First-principles data

F6VZr in Fm-3m, No. 225 / r²SCAN+rVV10 / mass density: 3.18 g/cc / E_hull (compound itself excluded from the hull): 32 meV/atom / cohesive energy Ec: 5.70 eV per atom
AgLa3S7Sn in P63, No. 173 / r2SCAN / piezoelectric d coefficient for hydrostatic loading: 3.7 pC/N / algebraically smallest principal piezoelectric strain constant under a polar-axis field: -13.2 pC/N / highest piezoelectric charge constant in shear: 34.2 pC/N / maximum thickness-shear electromechanical coupling coefficient k²: 10.8 %